formula & space group & system & functional & remark & result & observed \\
\hline
Sc5Hf3N8 & R-3m & - & PBEsol & - & shear modulus 181 GPa; Young's modulus 434 GPa & - \\
Pr2O2S & P-3m1 & temperature: 300, mass of: S, mass: 79.0 & Boltzmann equation in r2SCAN+rVV10, with S's mass set to 79 & - & mean lattice thermal conductivity at 300 K by the Boltzmann equation in r2SCAN, with one element's mass changed 16.83 W/(m K); lattice thermal conductivity in its best direction at 300 K by the Boltzmann equation in r2SCAN, with one element's mass changed 18.95 W/(m K); lattice thermal conductivity in its worst direction at 300 K by the Boltzmann equation in r2SCAN, with one element's mass changed 12.60 W/(m K); ratio of the best direction's lattice thermal conductivity to the worst's at 300 K by the Boltzmann equation in r2SCAN, with one element's mass changed 1.50; mean lattice thermal conductivity with one isotope of each element at 300 K by the Boltzmann equation in r2SCAN, with one element's mass changed 16.98 W/(m K); mean width of the phonons, as a share of their frequency, at 300 K by the Boltzmann equation in r2SCAN, with one element's mass changed 1.00 % & - \\
ordered Hf0.75Zr0.25Pd3 & P4/mmm & - & r²SCAN & - & states at Fermi level with spin-orbit coupling 0.16 per eV per atom & - \\
GaSnO2 & R-3m & - & PBEsol & - & lowest optical phonon at the zone centre (negative if imaginary) 54.49 cm⁻¹; resistivity from phonons at 300 K (in the basal plane) 5.177 μΩ cm; resistivity from phonons at 300 K (along c) 57.95 μΩ cm; electron-phonon coupling constant λ 0.340; electrons' mean free path at 300 K 23.84 nm & - \\
Mn3GeN & I4/mcm & - & r²SCAN & - & net magnetic moment 0.65 μB/atom & saturation moment per atom = 0.158 μB (T4 tetragonal, approximate, extrapolated to 0 K and infinite field) \\
Cmc21 MoP2(021) on F-43m CdTe(110) & - & - & r2SCAN+rVV10 & this method failed a lab check: work of separation & work of separation 0.913 J/m² & - \\
ZnO & P42/mnm & - & r²SCAN & - & share of the positive part of the expansion at 300 K that modes with a negative Grüneisen parameter cancel, by r2SCAN 40 %; mean linear thermal expansion at 300 K in the full quasi-harmonic approximation by r2SCAN 3.4 10⁻⁶/K & ZnO (hexagonal, P63mc): linear thermal expansion coefficient = 6.84 10⁻⁶/K \\
orthorhombic Sc2Mo3O12 & - & nitrogen-on-oxygen substitution, on the 8d position, fractional coordinates 0.03, 0.32, 0.42 & r2SCAN with HSE06 band edges & - & zero phonon line (electron capture at charge 0) 2.74 eV; relaxation energy (electron capture at charge 0) 1.07 eV; mean phonon energy (electron capture at charge 0) 79 meV; lower bound on the Huang Rhys factor (electron capture at charge 0) 13.4; classical barrier to nonradiative capture (electron capture at charge 0) 0.66 eV; emission peak if radiative (electron capture at charge 0) 1.68 eV & - \\
La3Ni7Zn2 & R-3m & - & r²SCAN & - & electrons per atom (filled shells, La 5d) 2.6; band centre from the Fermi level (filled shells, La 5d) -2.67 eV; electrons per atom (filled shells, La 4f) 0.3; band centre from the Fermi level (filled shells, La 4f) -1.83 eV; electrons per atom (filled shells, Ni 3d) 8.9; band centre from the Fermi level (filled shells, Ni 3d) -1.85 eV & - \\
Cs2Ce(BO3)2 & R-3m & - & HSE06 & - & theoretical band gap 3.08 eV & - \\
Ca2LaCu2GaO7 & P1 & - & HSE06 & - & theoretical band gap 2.38 eV & - \\
P63/mmc Tc(0001) on R-3m AgScO2(01-12) & - & - & r2SCAN+rVV10 & this method failed a lab check: work of separation & work of separation 1.77 J/m² & - \\